Simulation summary

Compound  Space group  Functional  Result
CoGe  Pnma  r2SCAN meta-GGA  conventional cell volume (8 atoms) 104.5 Å³
Ga1 Ta2  I4/mmm  PET-OMAD-S (machine-learned potential)  conventional cell volume 100.9 Å³; number of formula units Z 2
F4 Rh3  P3  r2SCAN meta-GGA  conventional cell volume 765.5 Å³; number of atoms in the cell 63
SrAgAu2Ge  Imm2  r2SCAN meta-GGA  conventional cell volume (10 atoms) 222.3 Å³